Simulation summary

With rev-vdW-DF2, we obtain for In2Se3 [R3m] a volume of the unit cell (hexagonal axes) of 413.9 Å³ and a number of atoms in the cell of 15.

Calculations on vacancy-ordered double perovskite Cs2PdCl6 [Fm-3m] with PBE yield a cell volume V of 1180 Å³ and a number of formula units Z of 4.